| crystal | symmetry | method | hydrostatic bulk modulus [GPa] |
|---|---|---|---|
| WBi2O6 | Aea2, #41 | r2SCAN+U, under hydrostatic pressure | 70.2 |